formula	symmetry	method	maximum polar LO phonon wavenumber [1/cm]
SrMgGe2O6	C2/c	r2SCAN	871
gamma-NaAlO2	-	r2SCAN	930
LaTiTaO6	C2	r2SCAN	794
MoTe2	P-6m2	r²SCAN and r²SCAN+rVV10	293